[GGA-PBEsol] Ti4Ag9C3 in P2/m, #10: magnetization M = 0.00 Bohr magnetons per atom
[HSE06] AuAsTe in Cm, #8 (remark: doubtful: it includes the strain energy of another functional's geometry): E_form = 0.01 eV/atom
[HSE06] C5H9NS2 in P-1, #2: theoretical smallest direct gap = 4.23 eV, theoretical electronic band gap Eg with SOC included = 4.06 eV
[HSE06] Ag3(SO4)F in P-43m, #215: theoretical smallest direct gap = 3.77 eV, theoretical electronic band gap Eg with SOC included = 2.55 eV
[r²SCAN] Y2RhSi3 in Fmmm, #69: unscreened Drude plasma frequency ħω_p = 2.30 eV, minimum unscreened plasma energy over polarizations = 2.14 eV, first (lowest) plasmon energy = 15.67 eV, solar absorptance of an opaque sample = 51 %, luminous transmittance of a 10 nm thick film = 29 %, hyperbolic spectral bandwidth Δ(ħω) = 0.00 eV
[r²SCAN] KCuRhF6 in Imma: V/N = 15.2 Å³/atom
[r2SCANh] Ti7SnO16 in P1, #1: magnetization M = 0.00 Bohr magnetons per atom
[r²SCAN] Sc2AuZn2 in I4mm, #107: electron occupation of the 3d subshell per scandium atom = 2.1, Sc 3d-band center vs. EF (occupied states) = -1.85 eV, electron occupation of the 5d subshell per gold atom = 9.6, Au 5d-band center vs. EF (occupied states) = -5.24 eV, electron occupation of the 3d subshell per zinc atom = 9.9, Zn 3d-band center vs. EF (occupied states) = -7.44 eV
[r2SCAN with HSE06 band edges] Ag2W2O7 in P-1, interstitial O, in equilibrium with the phases into which the crystal would decompose: energy of formation for net charge -1 with the electron chemical potential at the VBM = 3.23 eV, energy of formation for net charge -2 with the electron chemical potential at the VBM = 5.04 eV
[r²SCAN] delta-Ni2Al3 in P-3m1, #164, at 300 K: 50% quantile of the κL-weighted phonon frequency distribution = 101 1/cm, 90% quantile of the κL-weighted phonon frequency distribution = 196 1/cm
[r²SCAN] Hg4S3Se in P-4m2, #115 (remark: without LO-TO splitting): top zone-centre optical mode = 260 1/cm
[r²SCAN] Hf2ZrPd3 in P4/mmm, #123: volume-specific absorption cross-section σ_abs/V of a small sphere in H₂O (400–700 nm) = 30 μm²/μm³, volume-specific absorption cross-section σ_abs/V of a small sphere in H₂O (700–1350 nm) = 5.1 μm²/μm³
[r2SCAN+rVV10] Tb7CoI12 in R-3, #148, at 300 K: median mean free path of heat-carrying phonons = 33 nm, median phonon group velocity (heat-carrying modes) = 1.4 km s⁻¹, median heat-carrier lifetime = 22 ps
[r2SCAN + spin-orbit coupling] BaNiO2 in Cmcm, #63: spin-orbit-induced spin splitting in the valence band = 0.00 meV, spin-splitting parameter α of the valence band = 0.00 eV Å, SOC-induced conduction-band spin splitting = 0.00 meV, conduction-band spin-splitting coefficient α = 0.00 eV Å
[r²SCAN] Cs2LiMn(CN)6 in Fm-3m, #225: E_form = -0.21 eV/atom
[r²SCAN] TmAgS2 in I4_1md, #109: strongest IR peak position = 147 1/cm, maximum IR mode intensity = 470 km/mol, sum of IR intensities = 1756 km/mol, highest infrared-active longitudinal optical mode frequency = 323 1/cm